Task: estimate the DFT (r2SCAN) result for NaSb (space group P4/mmm).
Answer: unit cell volume 51.39 Å³ and number of formula units Z 1

Task: estimate the DFT (r2SCAN) result for SrZn2InGe (space group I4mm).
Answer: cell volume (10 atoms) 220.6 Å³ and volume per atom 22.06 Å³

Q: What does AM05 give for Cu4SnGeS6 (space group Cm)?
A: The conventional cell volume is 458.0 Å³ and the number of formula units Z is 2.

Q: What does DFT (r2SCAN) give for defect pyrochlore CsTaTeO6 (space group Imma)?
A: The cell volume V (36 atoms) is 550.4 Å³ and the volume per atom is 15.29 Å³.

Task: estimate the vdW-DF3-opt1 result for Sr2O5I (space group C2).
Answer: cell volume V (Z = 2) 288.0 Å³ and volume per atom 18.00 Å³

Task: estimate the vdW-DF3-opt2 result for Sr2Os4GeP3 (space group Amm2).
Answer: conventional cell volume (20 atoms) 360.7 Å³ and volume per atom 18.03 Å³

Task: estimate the DFT-PBEsol result for GaAl2BN4 (space group I-4).
Answer: volume of the unit cell (16 atoms) 150.0 Å³

Q: What does EAM (force field) give for TaW2Mo (space group Fm-3m)?
A: The volume of the conventional unit cell (Z = 4) is 260.3 Å³.